When AlCrV2O6 (space group R3) is calculated with GW (G₀W₀@r2SCAN), the abs(E_VBM↑ − E_VBM↓) is 1.52 eV, the separation of the spin-resolved conduction band edges E_c↑ and E_c↓ is 1.34 eV, the Z_VBM is 0.63 and the Z_CBM is 0.64.